DFT results

Pb2Ti2O5 (P4/mmm)
functional: PBEsol+DMFT
Sommerfeld parameter γ: 7.128 mJ/(mol K²)

WMn2Ga (P4/mmm), (110)-oriented surface, 6.3 Å thick film
functional: PBEsol+DMFT
Sommerfeld parameter γ: 39.368 mJ/(mol K²)

Y7Ni2TeSe (Imm2), -1% axial strain in the [001] direction
functional: PBEsol+DMFT
Sommerfeld parameter γ: 20.75 mJ/(mol K²)

CaNiPt2Al2 (Cmmm)
functional: PBEsol+DMFT
Sommerfeld parameter γ: 5.010 mJ/(mol K²)

CrGe (chromium monogermanide) (P2_13), +1.5% (001) biaxial strain, out-of-plane dimension fixed
functional: PBEsol+DMFT
Sommerfeld parameter γ: 23.92 mJ/(mol K²)

Mg5Ni (P4/mmm), (110) surface, 4.4 Å film
functional: PBEsol+DMFT
Sommerfeld parameter γ: 9.120 mJ/(mol K²)

BaRu2AsP (I4mm)
functional: PBEsol+DMFT
Sommerfeld parameter γ: 4.615 mJ/(mol K²)

Pt4Co4Si3Ge (Pm)
functional: PBEsol+DMFT
Sommerfeld parameter γ: 37.46 mJ/(mol K²)

RuInPb (Imma)
functional: PBEsol+DMFT
Sommerfeld parameter γ: 5.607 mJ/(mol K²)

VTaSiC3 (P3m1), -1% axial strain in the [1-100] direction
functional: PBEsol+DMFT
Sommerfeld parameter γ: 8.460 mJ/(mol K²)

HfTiTe4 (P2/m), P = 1.5 GPa
functional: PBEsol+DMFT
Sommerfeld parameter γ: 5.328 mJ/(mol K²)

Ti4O5 (I4/m)
functional: PBEsol+DMFT
Sommerfeld parameter γ: 12.276 mJ/(mol K²)